{"formula": "Cu6Au3Be2Zn4", "sg": "I4/mmm, no. 139", "xc": "r2SCAN", "volume [Å^3/atom]": 13}
{"formula": "ScAu2Zn3", "sg": "P6/mmm, no. 191", "xc": "r2SCAN", "Sc 3d partial density of states at the Fermi level per eV per Sc atom": 0.87, "Au 5d partial density of states at the Fermi level per eV per Au atom": 0.045, "Zn 3d partial density of states at the Fermi level per eV per Zn atom": 0.005}